[LDA] MgS in P63mc: calculated smallest direct gap = 3.348 eV
[SevenNet-0 (machine-learned potential)] HfWVC2 in R3m: bulk modulus = 267 GPa
[r²SCAN] Li9Y in R-3m, No. 166, non-spin-polarized: density = 1.08 g/cm³, cohesive energy = 1.77 eV/atom, states at Fermi level = 0.536 per eV per atom
[RPBE] germanium carbide in R-3m, No. 166, -1.2% uniaxial strain parallel to [0001]: hole mass (harmonic mean over directions) = 0.286 m_e, energy relative to the unstrained cell = 2.239 meV/atom, uniaxial stress, positive in tension = -4.614 GPa